DFT results

At the r2SCAN shifted to the HSE06 gap level, Li5(PO4)F2 (Amm2) shows a refractive index at 589 nm (along a) of 1.52, a refractive index at 589 nm (along b) of 1.53 and a refractive index at 589 nm (along c) of 1.52.
At the r2SCAN+rVV10 shifted to the HSE06 gap level, Fr2HfS3 (Cmcm) shows a refractive index at 589 nm (along a) of 2.14, a refractive index at 589 nm (along b) of 2.17 and a refractive index at 589 nm (along c) of 2.31.
At the r2SCAN+U shifted to the HSE06 gap level, Li2Mo(PO4)2 (Cc) shows a refractive index at 589 nm (at 47° from a) of 1.72, a refractive index at 589 nm (along b) of 1.84 and a refractive index at 589 nm (at 39° from c) of 1.84.
At the r2SCAN+rVV10 shifted to the HSE06 gap level, α-ZrNI shows a refractive index at 589 nm (along a) of 2.82, a refractive index at 589 nm (along b) of 2.57 and a refractive index at 589 nm (along c) of 2.44.